formula, space group, case, theory, density of states within about 0.2 eV of the Fermi level [states/eV per atom]
Pd2Pt4Ge3, Amm2, +1% axial strain in the [010] direction, r²SCAN+rVV10, 0.220
Mo2ReS4Se2, Cm, at 4 GPa, DFT (LDA), 0.524